Calculated properties

| formula | space group | case | theory | vibrational free energy at 300 K by SCPH in a potential corrected to r2SCAN [meV per atom] | vibrational entropy at 300 K by SCPH in a potential corrected to r2SCAN [J/(mol K)] | temperature from which it is stable by SCPH in a potential corrected to r2SCAN [K] | anharmonicity σ, without zero-point motion, at 300 K by SCPH in a potential corrected to r2SCAN |
|---|---|---|---|---|---|---|---|
| Ag$_2$CdMg$_2$Te$_4$ | P-3m1 | temperature: 300 | self-consistent phonons (a learned potential corrected by r²SCAN+rVV10, on DFT's structure as the potential relaxed it when warm) | -60.6 | 403.2 | 0.0 | 0.38 |